DFT results

With r2SCAN+rVV10, we obtain for an orthorhombic MnCr2O5(131) slab (space group Cmcm) a surface energy of 1.5 J/m². Calculations on Cmcm ScGe(001) on P21 AsS2(100) with r2SCAN+rVV10 with HSE06 band edges (remark: this method failed a lab check: a barrier's change between two metals on one substrate) yield an electron barrier of 0.929 eV and a hole barrier of 1.12 eV. Calculations on Ba2VS3F2 (space group Pnma) with r2SCAN shifted to the HSE06 gap yield a refractive index at long wavelengths of 2.13, an electronic permittivity of 4.52, a refractive index at 589 nm of 2.26, a birefringence at long wavelengths of 0.150, a birefringence at 589 nm of 0.174 and an onset of direct absorption at 1 per μm of 2.30 eV. Calculations on monoclinic Cu2ZnSnTe2Se2 (space group C2) with r2SCAN+rVV10 yield a field gradient Vzz (Cu) of -1.32 ×10²¹ V/m², a field gradient's asymmetry (Cu) of 0.19, a quadrupole coupling size (Cu) of 7.03 MHz, a highest NQR line (Cu) of 3.54 MHz, a field gradient Vzz (Zn) of -0.72 ×10²¹ V/m² and a field gradient's asymmetry (Zn) of 0.50.